Calculated properties

At the r2SCAN+rVV10 with HSE06 band edges level, interstitial O in Ba2OSe (space group Pmn21) (remark: further charges may be stable) shows a relaxation energy E_rel (electron capture, initial charge -1) of 1.32 eV.

According to DD-RSH-CAM, Mo on V's site in brannerite-type ZnV2O6 (space group C2/m) (remark: further charges may be stable) has a Franck–Condon shift for hole capture at charge 0 of 1.10 eV, a ⟨ħω⟩ (h⁺ capture, initial q = 0) of 86 meV and a photoluminescence linewidth at room temperature for recombination of a valence-band hole with the defect in charge state 0 of 0.75 eV.